Calculated properties

formula & space group & system & observed & theory & remark & result \\
\hline
CaNiSn intermetallic & P4/nmm, No. 129 & - & - & PBEsol+DMFT & - & Sommerfeld parameter γ 6.465 mJ/(mol K²) \\
Li$_2$BaTe$_2$ (lithium barium telluride) & P$\bar{3}$m1, No. 164 & - & - & a learned potential, harmonic, on a structure that the potential relaxed and DFT didn't & - & upper edge divided by lower edge of the lowest-frequency gap in the phonon spectrum computed with a machine-learning force field (1 without a gap) 1.48; ZPE (MLIP) 29.2 meV per atom; vibrational entropy at 298 K by a learned potential 188.5 J/(mol K) \\
Na$_6$ZnSn$_2$ intermetallic & C2/m, No. 12 & - & - & r2SCAN & - & vib. entropy (50 K) 69.3 J/(mol K); vib. entropy (100 K) 169.2 J/(mol K); vib. entropy (200 K) 305.1 J/(mol K); vib. entropy (298 K) 391.5 J/(mol K); vib. entropy (600 K) 545.4 J/(mol K); vib. entropy (1000 K) 659.7 J/(mol K) \\
LaRu$_2$As$_2$ (lanthanum ruthenium arsenide) & P4/nmm, No. 129 & - & - & r2SCAN & - & ΔE$_{hull}$ 65 meV per atom; crystal binding energy relative to isolated atoms 5.26 eV atom⁻¹; N(E$_F$) 0.63 per eV per atom; bare Sommerfeld coefficient 7.40 mJ/(mol K²); ρ 8.84 g/cm3 \\
gamma-TeO$_2$ & - & - & TeO2 (P41212): heat capacity 15.268 cal/(mol K) (298 K); TeO2 (paratellurite, P41212): density 5.9 g/cm³ (single crystal, 293 K); TeO2 (tetragonal, P41212): bulk modulus 44.4 GPa & r2SCAN & - & ρ(300 K) 5.47 g/cm3; bulk modulus K$_0$ in the static approximation 28 GPa; K(T = 0 K) 26 GPa; K(T = 300 K) 24 GPa; isobaric heat capacity at 300 K 59.4 J/(mol K); mass-specific heat capacity at 300 K 0.372 J/g·K \\
Sr$_3$Fe$_3$TaSi$_2$O$_{14}$ & P321, No. 150 & - & - & r2SCAN+U & - & vib. entropy (50 K) 44 J/(mol K); vib. entropy (100 K) 140 J/(mol K); vib. entropy (200 K) 324 J/(mol K); vib. entropy (298 K) 476 J/(mol K); vib. entropy (600 K) 812 J/(mol K); vib. entropy (1000 K) 1088 J/(mol K) \\
Mn$_2$Ni$_3$Si$_3$ (manganese nickel silicide) & P2$_1$/m, No. 11 & - & - & PET-OMat, harmonic, on a structure that the potential relaxed and DFT didn't & - & upper edge divided by lower edge of the lowest-frequency gap in the phonon spectrum computed with a machine-learning force field (1 without a gap) 1; ZPE (MLIP) 45.6 meV per atom; vibrational entropy at 298 K by a learned potential 196.0 J/(mol K) \\
SrAu$_9$Al$_3$ intermetallic & C2/m, No. 12 & - & - & r2SCAN & - & ΔE$_{hull}$ 7 meV per atom; crystal binding energy relative to isolated atoms 3.76 eV atom⁻¹; N(E$_F$) 0.30 per eV per atom; bare Sommerfeld coefficient 9.1 mJ/(mol K²); ρ 13.54 g/cm3; spin-orbit-corrected formation energy per atom -0.435 eV atom⁻¹ \\
Ag2Sb3Te3Se2 & I4/mmm & - & - & r2SCAN+rVV10 & - & ΔE$_{hull}$ 93 meV per atom; crystal binding energy relative to isolated atoms 2.84 eV atom⁻¹; N(E$_F$) 0.30 per eV per atom; bare Sommerfeld coefficient 7.2 mJ/(mol K²); ρ 6.46 g/cm3; spin-orbit-corrected formation energy per atom -0.072 eV atom⁻¹ \\
Ti$_4$N$_3$O & Cmmm, No. 65 & - & - & PBEsol+DMFT & - & Sommerfeld parameter γ 9.408 mJ/(mol K²) \\
Mo$_2$Mn$_{21}$C$_6$ (molybdenum manganese carbide) & Fm$\bar{3}$m, No. 225 & - & - & r2SCAN & - & ΔE$_{hull}$ 100 meV per atom; crystal binding energy relative to isolated atoms 4.28 eV atom⁻¹; N(E$_F$) 0.42 per eV per atom; bare Sommerfeld coefficient 28.7 mJ/(mol K²); ρ 7.70 g/cm3 \\
CaCu5-type SrCu5 & P6/mmm & - & - & r2SCAN & - & vib. entropy (50 K) 22.8 J/(mol K); vib. entropy (100 K) 78.0 J/(mol K); vib. entropy (200 K) 163.8 J/(mol K); vib. entropy (298 K) 219.6 J/(mol K); vib. entropy (600 K) 322.2 J/(mol K); vib. entropy (1000 K) 397.8 J/(mol K) \\
PtNi$_4$ intermetallic & I4/m, No. 87 & - & - & PBEsol+DMFT & - & Sommerfeld parameter γ 72.25 mJ/(mol K²) \\
Co$_2$PtNi$_8$ intermetallic & C2/m, No. 12 & - & - & PBEsol+DMFT & - & Sommerfeld parameter γ 225.9 mJ/(mol K²) \\
Sc3Ir4In & R-3m & - & - & r2SCAN & - & ΔE$_{hull}$ 0.0 meV per atom; crystal binding energy relative to isolated atoms 6.30 eV atom⁻¹; N(E$_F$) 0.03 per eV per atom; bare Sommerfeld coefficient 0.64 mJ/(mol K²); ρ 12.79 g/cm3; spin-orbit-corrected formation energy per atom -0.908 eV atom⁻¹ \\
Hf$_3$Ir$_6$Si$_5$ (hafnium iridium silicide) & Pmmn, No. 59 & - & - & r2SCAN & - & ΔE$_{hull}$ 26 meV per atom; crystal binding energy relative to isolated atoms 7.07 eV atom⁻¹; N(E$_F$) 0.25 per eV per atom; bare Sommerfeld coefficient 8.1 mJ/(mol K²); ρ 14.34 g/cm3; spin-orbit-corrected formation energy per atom -0.975 eV atom⁻¹ \\
ZrSn$_3$O$_8$ (zirconium tin oxide) & Pmmm, No. 47 & - & - & r2SCAN, harmonic & - & upper edge divided by lower edge of the lowest-frequency gap in the r2SCAN phonon spectrum (set to 1 without a gap) 1; zero-point energy (r2SCAN) 69.8 meV per atom; harmonic vibrational entropy at 298 K from r2SCAN 215 J/(mol K) \\
Sc$_4$Mg$_3$Zn intermetallic & P4/mmm, No. 123 & - & - & r2SCAN & - & ΔE$_{hull}$ 10 meV per atom; crystal binding energy relative to isolated atoms 2.96 eV atom⁻¹; N(E$_F$) 0.83 per eV per atom; bare Sommerfeld coefficient 15.60 mJ/(mol K²); ρ 3.00 g/cm3 \\
Magnéli phase Ti$_7$O$_{13}$ & - & - & standard entropy 356.72 J/(mol K) (298 K) & r2SCAN+U & - & vib. entropy (50 K) 10 J/(mol K); vib. entropy (100 K) 56 J/(mol K); vib. entropy (200 K) 192 J/(mol K); vib. entropy (298 K) 324 J/(mol K); vib. entropy (600 K) 620 J/(mol K); vib. entropy (1000 K) 862 J/(mol K) \\
glassy Si$_{15}$B$_{10}$C$_{43}$H$_{32}$ (at.%, 2.327 g/cc) & - & - & - & r2SCAN+rVV10 & a learned potential made the glass & vibrational contribution to the entropy at 300 K 0.757 k_B per atom; zero-point energy per atom 186 meV per atom \\
Ni & Fm-3m & +1.5% biaxial strain in the (110) plane & unstrained Ni (Fm-3m): Sommerfeld coefficient 7.02 mJ/(mol K²) (low-temperature specific heat) & PBEsol+DMFT & - & Sommerfeld parameter γ 23.10 mJ/(mol K²) \\
Mg$_3$Ag$_2$Ga$_2$ intermetallic & Immm, No. 71 & - & - & r2SCAN & - & ΔE$_{hull}$ 42 meV per atom; crystal binding energy relative to isolated atoms 2.51 eV atom⁻¹; N(E$_F$) 0.28 per eV per atom; bare Sommerfeld coefficient 4.62 mJ/(mol K²); ρ 5.53 g/cm3 \\
TaTi3 & I4/mmm & - & - & PBEsol+DMFT & - & Sommerfeld parameter γ 17.708 mJ/(mol K²) \\
Sc$_4$Zr$_5$ intermetallic & I4/mmm, No. 139 & - & - & r2SCAN & - & ΔE$_{hull}$ 78 meV per atom; crystal binding energy relative to isolated atoms 4.89 eV atom⁻¹; N(E$_F$) 1.35 per eV per atom; bare Sommerfeld coefficient 28.62 mJ/(mol K²); ρ 4.96 g/cm3 \\